Simulation summary

Within r2SCAN, averaged at 300 K, over all directions, PbCd2TiO6 (R3) is found to have a mean hole mass of 2.15 mₑ.

Within r2SCAN+rVV10, averaged at 300 K, orthorhombic LiO6SbSnZn (Pnn2) is found to have a mean hole mass of 6.97 mₑ.

Within r2SCAN+rVV10, averaged at 300 K, orthorhombic BaCdGeSe4 (Ama2) is found to have a mean hole mass of 0.94 mₑ.